Computed values

Q: What does r²SCAN+rVV10 give for a (100) slab of Hg2ZnTeS2 [Cmc21, orthorhombic]?
A: The valence band maximum below the vacuum level is 5.57 eV.

Task: estimate the DFT-HSE06 result for the (001) surface of C5H5CoN5O3 [P-1] (ending in H over HO, from the bulk band edges).
Answer: valence band maximum below the vacuum level 5.88 eV

Q: What does DFT-r2SCAN give for a two-dimensional (2D) nanosheet of BiSbTe2Se?
A: The valence band maximum below the vacuum level is 5.50 eV.

Task: estimate the DFT-PBEsol result for a neutral germanium-on-sulfur antisite (GeS) (site 3 of 3) in a sheet of InGeS3 (30-atom cell) (remark: doubtful).
Answer: valence band maximum below the vacuum level 5.37 eV

Task: estimate the DFT-HSE06 result for a (110) slab of RbSnCl2I [P21/m, monoclinic] (9.2 Å film).
Answer: valence band maximum below the vacuum level 6.64 eV

Q: What does r²SCAN+rVV10 give for the (001) surface of Sc2Te5O13 [P-1] (ending in Te (out of TeO) over O (out of TeO) and O, from the bulk band edges)?
A: The valence band maximum below the vacuum level is 5.48 eV.

Q: What does r²SCAN+rVV10 give for a (0001) slab of HfS2 [P63/mmc, hexagonal] (S-terminated, with Hf beneath, from the bulk band edges)?
A: The valence band maximum below the vacuum level is 6.65 eV.

Q: What does DFT-r2SCAN give for a (110) slab of half-Heusler ZrCoBi (ZrCoBi-terminated, with ZrCoBi beneath, from the bulk band edges)?
A: The valence band maximum below the vacuum level is 4.22 eV.

Q: What does DFT-HSE06 give for a (100) slab of Pb(OH)Cl [Pnma, orthorhombic] (PbH-terminated, with O beneath, from the bulk band edges)?
A: The valence band maximum below the vacuum level is 6.04 eV.

Q: What does DFT-HSE06 give for a (10-12) slab of Na3La9O3(BO3)8 [P-62m, hexagonal] (terminated by O (out of O2B), with a half-occupied layer of O, LaO, OB (out of O2B) and NaLaO4B2 beneath, from the bulk band edges)?
A: The valence band maximum below the vacuum level is 6.34 eV.

Q: What does DFT-r2SCAN give for the (010) surface of AlAsO4 [Cmmm]?
A: The valence band maximum below the vacuum level is 7.94 eV.

Task: estimate the DFT-r2SCAN result for a (100) slab of SnGe4O9 [C2, monoclinic].
Answer: valence band maximum below the vacuum level 6.35 eV

Task: estimate the DFT-HSE06 result for a (10-11) slab of Ba7Sn(BO3)6 [R-3, rhombohedral] (BO-terminated, with BaO2 beneath, from the bulk band edges).
Answer: valence band maximum below the vacuum level 6.60 eV

Task: estimate the DFT-HSE06 result for a (001) slab of Ba3BiRu2O9 [C2/c, monoclinic] (terminated by a half-occupied layer of Bi, with O beneath, from the bulk band edges).
Answer: valence band maximum below the vacuum level 4.13 eV

Q: What does DFT-HSE06 give for a neutral tin-on-zinc antisite (SnZn) in a sheet of SnZnSeTe (36-atom cell) (remark: doubtful)?
A: The valence band maximum below the vacuum level is 5.69 eV.

Task: estimate the DFT-r2SCAN result for a (20-1) slab of Ni2Ta8O15 [C2/c, monoclinic].
Answer: valence band maximum below the vacuum level 4.06 eV